At the r²SCAN+rVV10 level, Na₆PbBr₈ (Fm3̄m, No. 225) shows a volume of 27.8 Å³ per atom. According to HSE06 + spin-orbit coupling, p-type carriers in Cu₂InGaO₄ (P3̄m1, No. 164) has a Seebeck coefficient at 600 K (doping 1e+18 per cm³) of 845 μV/K, a Seebeck coefficient at 600 K (doping 1e+19 per cm³) of 646 μV/K, a Seebeck coefficient at 600 K (doping 1e+20 per cm³) of 448 μV/K and a Seebeck coefficient at 600 K (doping 1e+21 per cm³) of 249 μV/K. According to r²SCAN with HSE06 band edges, aluminum incorporated on the germanium sublattice in Hf₃GeO₈ (I4̄2m, No. 121) has an emission width at 300 K (electron capture at charge 0) of 0.80 eV. At the DFT (r2SCAN) level, La₅InS₈ (I4̄, No. 82) (at 300 K) shows a cubic forces at classical thermal displacements percent of harmonic of 16, a four phonon percent of heat carrying phonons scattering of 9 and a tunnelling percent of conductivity of 21. According to hybrid DFT (HSE06), an oxygen divacancy (V_O–V_O) in disilicon dinitride oxide (Cmc2₁, No. 36) has a net spin moment (charge +2) of 0 μB, a net spin moment (charge 0) of 0 μB, a net spin moment (charge -1) of 1 μB and a net spin moment (charge -2) of 0 μB. At the DFT (r2SCAN) level, V6WMo3 (P21/m) shows a net magnetic moment of 0.12 μB per atom. According to r²SCAN+rVV10 shifted to the HSE06 gap, Rb₄LaU₃Te₈ (R3̄m, No. 166) has a theoretical onset above band gap of 0.00 eV, an onset of direct absorption at 10 per μm of 1.42 eV, a direct absorption at 589 nm of 8.2 per μm and an efficiency of an ideal solar cell 0.5 μm thick by direct absorption of 31.1 %. At the HSE06 + spin-orbit coupling level, electrons in Ba2Lu2O5 (Ima2) shows a Seebeck coefficient at 600 K (doping 1e+18 per cm³) of -500 μV/K, a Seebeck coefficient at 600 K (doping 1e+19 per cm³) of -304 μV/K and a Seebeck coefficient at 600 K (doping 1e+20 per cm³) of -129 μV/K.